Computed values

CaLi₂ in I4₁/amd / SevenNet-0 (machine-learned potential) / volume of the conventional unit cell (12 atoms): 330.0 Å³
TaTiN₂ in P4/mmm / SevenNet-0 (machine-learned potential) / unit cell volume: 41.02 Å³ / number of formula units Z: 1 / volume per atom: 10.25 Å³
GaPSe₂S₂ in P222 / HSE / cell volume V: 411.6 Å³ / number of formula units Z: 2
wurtzite indium(III) phosphide in P6₃mc / r²SCAN / cell volume V (4 atoms): 102.9 Å³
Ti₂WGe₂ in P4/mbm / r²SCAN+SOC / unit cell volume (Z = 2): 154.8 Å³ / volume per atom: 15.48 Å³
BaIr₂Co in R3m / r²SCAN / cell volume (hexagonal axes): 275.2 Å³ / number of formula units Z: 3
HfZr₂N in Cmc2₁ / GGA-PBEsol / unit cell volume (16 atoms): 277.4 Å³
La₄ZnAg₂In in R3̄m / BEEF-vdW / volume of the unit cell (hexagonal axes): 700.7 Å³ / number of atoms in the cell: 24
BaEuHg₂S₄ in Pmc2₁ / PBE+U / unit cell volume (Z = 2): 436.6 Å³ / volume per atom: 27.29 Å³
ZrCoAs in F-43m / HSE / volume of the conventional unit cell: 192.0 Å³ / number of formula units Z: 4 / volume per atom: 16.00 Å³
SnTe2 in P-3m1 / DFT-LDA / unit-cell volume (3 atoms): 89.59 Å³
PuP₂O₆F₂ in C2/m / r²SCAN+rVV10 / unit cell volume (Z = 2): 307.3 Å³
BS (boron monosulfide) in P6₃/mmc / rev-vdW-DF2 / cell volume V (Z = 2): 43.62 Å³
Ca₄HgO₅ in C2/m / r²SCAN / volume of the unit cell (Z = 2): 277.2 Å³
Li₃ScBr₄Cl₂ in C2 / r²SCAN / volume of the unit cell: 477.4 Å³ / number of formula units Z: 2
GaIn₂B₂N₅ in Cm / GGA-PBEsol / unit cell volume (20 atoms): 202.6 Å³
CdHg₂ZnS₄ in Amm2 / PET-OMAD-S+D3(BJ) (machine-learned potential) / conventional cell volume: 365.0 Å³ / number of formula units Z: 2 / volume per atom: 22.81 Å³
TaRu in P2/m / revTPSS / unit cell volume: 186.6 Å³ / number of atoms in the cell: 12
Na₂CeO₃ (sodium cerate) in C2/c / r²SCAN / volume of the unit cell (48 atoms): 683.0 Å³
SrSc₂O₄ (strontium scandate) in Ama2 / r²SCAN / unit-cell volume (Z = 4): 475.9 Å³
Mg₅ZrPd₃Zn₃ in Imm2 / SOGGA / volume of the conventional unit cell (24 atoms): 397.6 Å³
CsCNSe in Pnma / HSE / volume of the unit cell (16 atoms): 473.1 Å³
Al₃GaBAs₅ in R3m / GFN1-xTB (tight binding) / volume of the unit cell (hexagonal axes, Z = 3): 623.4 Å³ / volume per atom: 20.78 Å³
NiV₂S₄ in C2/m / GGA-PBE / unit cell volume (Z = 2): 207.3 Å³
MgTl₂N₂ in R3̄m / GGA-PBE / conventional cell volume (hexagonal axes, 15 atoms): 242.9 Å³
NaVWO₆ in P2₁/m / r²SCAN / unit cell volume (Z = 2): 234.5 Å³
AuI (gold monoiodide) in Cmcm / rev-vdW-DF2 / unit cell volume (Z = 4): 247.0 Å³ / volume per atom: 30.87 Å³
SrTi2H6 in P-1 / r²SCAN+rVV10 / conventional cell volume: 758.9 Å³ / number of atoms in the cell: 72
MgAl3O in P21/m / r²SCAN / unit cell volume (Z = 2): 156.5 Å³
wurtzite GaSb in P63mc / WC / unit-cell volume (4 atoms): 114.1 Å³ / volume per atom: 28.51 Å³
thorianite (thorium oxide) / AM05 / unit cell volume (12 atoms): 172.4 Å³ / volume per atom: 14.37 Å³
Y₃CuAl₅ in P6̄2m / GGA-PBEsol / cell volume (Z = 1): 178.4 Å³